Simulation summary

[r²SCAN] RuPtAgAl (F-43m): bulk modulus K = 200 GPa
[r²SCAN] tetragonal CaYSe4 (P4mm, no. 99): square root of the Fermi-surface average of v_F² = 7.02 10⁵ m/s, r2SCAN plasma frequency spread Δω_p (max − min) = 4.40 eV
[HSE06] triclinic LuBiWO6 (P-1, no. 2): magnetic moment = 0.0 Bohr magnetons per atom
[HSE06] rhombohedral Ba3UO6 (R-3, no. 148): calculated energy gap = 4.1 eV
[PBE] hexagonal molybdenum phosphide, at 4 gigapascals: bulk resistivity × MFP, basal plane = 12.63 10⁻¹⁶ Ω m², ρλ product along [001] = 8.980 10⁻¹⁶ Ω m²
[PBEsol] rhombohedral ZrVC (R3m, no. 160): V/N = 14 Å^3/atom
[HSE06] tetragonal Hg2BrCl (I4mm, no. 107): calculated smallest direct band-gap energy E_g,dir = 3.74 eV
[EAM (force field)] hcp rhenium, +3% (10-10) biaxial strain: lowest q = 0 optical phonon frequency ν_opt (minus sign if imaginary) = 116.8 cm-1
[PBEsol] GaAlN2 (P3m1), -1.5% uniaxial strain along [1-100], other dimensions held: calculated energy gap = 2.9 eV
[derived from our DFT code (HSE06) and from r2SCAN's bands fitted to HSE06's (with spin-orbit coupling)] hexagonal NbHS2 (P63/mmc, no. 194), temperature: 300, bands: hse06, carriers: holes, doping: 19: bandgap calculated with spin–orbit coupling (SOC) = 2.29 eV
[VASP (PBEsol)] Cu2O, doped with 10^15 cm⁻³ Ca, grown at 625 °C with anion share 1 and 10^0 bar of hydrogen (remark: hydrogen from H2 or its compound with the anion, whichever gives it the lower chemical potential): log10 of the hole concentration in cm⁻³ = 20.31
[r²SCAN] tetragonal RhIrIn2 (P4/mmm, no. 123): magnetic moment = 0.0 Bohr magnetons per atom